Computed values

CaFe3Ti4O12 (space group Im-3) / PBEsol+DMFT at 600 K with no U on the anions / E(α = 5 μm⁻¹) in DMFT (insulator): 1.3 eV / DMFT absorption coefficient at 633 nm: 11.2 per μm / reflectivity at 633 nm (DMFT): 24 % / Eg (paramagnetic, DMFT optics): 0.5 eV / fraction of incident solar energy absorbed by the 200 nm insulating layer in DMFT: 71 %